Simulation summary

crystal; symmetry; method; result
Pt₂Co₂Ga₃Al₃; Pm; PET-OMat-S (machine-learned potential); "conventional cell volume 151.5 Å³; number of atoms in the cell 10"
LaScIn₂N₄; C2/m; PET-OMat-S+D3(BJ) (machine-learned potential); conventional cell volume (Z = 2) 219.6 Å³
CoMn₂TaO₆; P1; r2SCAN; "conventional cell volume 108.6 Å³; number of atoms in the cell 10; volume per atom 10.86 Å³"
Fr₂K₂OBr₂; I4/mmm; PBEsol; "conventional cell volume (Z = 2) 501.6 Å³; volume per atom 35.83 Å³"